Simulation summary

1. ordered K0.5Na0.5ZnSb (P-3m1): r²SCAN density 4.254 g/cm³, mean distance to the nearest neighbour 2.904 Å, lattice constant a 4.500 Å, mean distance from the Sb site to its 3 nearest neighbours 2.603 Å
2. HfB2O5 (P21/c): r²SCAN shifted to the HSE06 gap refractive index at long wavelengths 1.89, electronic permittivity 3.57, refractive index at 589 nm 1.91, birefringence at long wavelengths 0.015, birefringence at 589 nm 0.016, Abbe number 66
3. ZrMn2GaGe (I4mm): r²SCAN largest atomic moment 3.39 μB, magnetisation 0.00 T, size of the spin polarisation at Fermi level 0.00 %, lead of parallel spins over the best other order -36.7 meV per magnetic atom
4. rhombohedral LiPb (11-20)/orthorhombic K2PtS2 (011) interface: r²SCAN+rVV10 with HSE06 band edges (remark: this method failed a lab check: a barrier's change between two metals on one substrate) electron barrier 0.90 eV, hole barrier 1.51 eV